O2Si (R-3); r²SCAN; unit cell volume (hexagonal axes): 1847 Å³; number of formula units Z: 36
Cs2NiH4F10 (P21/c); r2SCAN+U; unit cell volume: 484.5 Å³; number of atoms in the cell: 34; volume per atom: 14.25 Å³
Pd2Si2Sr (P4/nmm); r²SCAN; unit cell volume (10 atoms): 185.3 Å³
Co3MoNi3Ta (Amm2); HSE06; unit cell volume: 182.5 Å³; number of atoms in the cell: 16
brannerite-type CuV2O6 (C2/m); r2SCAN+U; unit cell volume (Z = 2): 198.0 Å³; volume per atom: 11.00 Å³
CdGeRh4Zn2 (P4/mmm); HSE12s; unit cell volume: 112.1 Å³; number of formula units Z: 1
δ-GaSe (P63mc); LDA; unit cell volume: 380.0 Å³; number of formula units Z: 8
BrIK4O (I4mm); r2SCAN+D3(BJ)-ATM; unit cell volume: 451.2 Å³; number of atoms in the cell: 14
Zn4SnSiO8 (P3m1); rigid-ion Morse (force field); unit cell volume (14 atoms): 158.9 Å³
Ag2Co3Rh (Amm2); HSE06; unit cell volume (12 atoms): 175.9 Å³
ScV2O4 (I41/amd); r²SCAN; unit cell volume: 315.0 Å³; number of atoms in the cell: 28
Ge4Ir3NiSr2 (P-4m2); r²SCAN; unit cell volume (10 atoms): 186.0 Å³
CoIr7Ge8 (R3); r²SCAN; unit cell volume (hexagonal axes, Z = 3): 686.3 Å³
HfN4Sn2 (Pm); PET-MAD-S 1.6 (machine-learned potential); unit cell volume: 228.2 Å³; number of atoms in the cell: 14
CrO6TlW (P312); r2SCAN+U; unit cell volume (Z = 1): 107.5 Å³; volume per atom: 11.94 Å³
CInTiV (P-6m2); PET-OMAD-S (machine-learned potential); unit cell volume (8 atoms): 110.1 Å³